First-principles data

When PuBa3O6 (#14) is calculated with DFT (r2SCAN), the net magnetic moment μ is 0.00 Bohr magnetons per atom.

When spinel Rh2MnO4 is calculated with r²SCAN+U and HSE06, the εs is 9.5.

We ran hybrid DFT (HSE06) on the (210) face of luzonite-type Ga3InAs4 (As-terminated, with 2 Ga beneath, from the bulk band edges) and found that its conduction band minimum below the vacuum level is 4.00 eV.

We ran DFT (r2SCAN) on Sc3Ag (Imma) and found that its R at λ = 450 nm is 45 %, its R at λ = 550 nm is 48 %, its R at λ = 633 nm is 53 % and its R at λ = 650 nm is 53 %.

When Cu2CoSrO4 (#123) is calculated with SevenNet-l3i5 (machine-learned potential), the cell volume per atom is 13.7 A^3/atom.

We ran hybrid DFT (HSE06) on p-type conduction in matlockite-type neodymium oxychloride and found that its thermopower at 900 K for a doping level of 1e+18 cm⁻³ is 868 μV/K, its thermopower at 900 K for a doping level of 1e+19 cm⁻³ is 670 μV/K, its thermopower at 900 K for a doping level of 1e+20 cm⁻³ is 472 μV/K and its thermopower at 900 K for a doping level of 1e+21 cm⁻³ is 274 μV/K.

We ran DFT (r2SCAN) on AlGaP2 (#156) and found that its conduction-band effective mass is 0.33 m₀.

We ran DFT (r2SCAN) on Ni6Y3N (#12) (remark: the magnetic order is undecided) and found that its net magnetic moment μ is 0.19 Bohr magnetons per atom.

When Pb3SSe2 (#12) (Immm atomic arrangement) is calculated with hybrid DFT (HSE06), the cell volume per atom is 28.4 A^3/atom.

We ran r²SCAN with HSE06 band edges on Vac_F in SVAP (Sr5V3O12F) (#176) (remark: further charges may be stable) and found that its number of singly occupied orbitals in the +1 charge state is 0.00 and its number of singly occupied orbitals in the 0 charge state is 1.

When C10H15NO3 (#4) is calculated with r²SCAN+rVV10, the cell volume per atom is 7.6 A^3/atom.

When Rh4Mn3Ta (#123) is calculated with DFT (r2SCAN), the unscreened Drude plasma energy is 2.84 eV, the lowest bare plasma energy over all polarisations is 2.13 eV, the lowest plasmon excitation energy is 21.64 eV, the solar absorptance αs (opaque) is 43 %, the visible light transmission (VLT) through a 10 nm film is 20 % and the energy width ΔE of the hyperbolic window is 0.00 eV.